Calculated properties

## Ca₂P₂O₇ (#12)
r²SCAN+D3(BJ)-ATM results
mean high-frequency relative permittivity: 2.638
orientationally averaged refractive index in the long-wavelength limit: 1.624
lab value: Ca2P2O7 (phase not stated): refractive index = 1.6

## Li2CdSiSe2Te2 (Fmm2)
r²SCAN results
mean high-frequency relative permittivity: 5.854
orientationally averaged refractive index in the long-wavelength limit: 2.420

## Ag₂GaBSSe₃ (#1), ε_biax = -1% in the (001) plane
GGA-PBEsol results
remark: doubtful
mean high-frequency relative permittivity: 9.235
orientationally averaged refractive index in the long-wavelength limit: 3.039

## Na₂Li₂SrP₂ (#166)
GGA-PBEsol results
remark: doubtful
mean high-frequency relative permittivity: 7.660
orientationally averaged refractive index in the long-wavelength limit: 2.768